First-principles data

## W3Te2Se4 in C2/m
r²SCAN+rVV10 results
shear modulus G: 25 GPa
E: 64 GPa

## tetragonal NbVCu2Si4 in P4mm
DFT (r2SCAN) results
shear modulus G: 115 GPa
E: 281 GPa
transverse contraction ratio: 0.23
density ρ: 6.01 g/cm³
K: 170 GPa
universal anisotropy: 0.21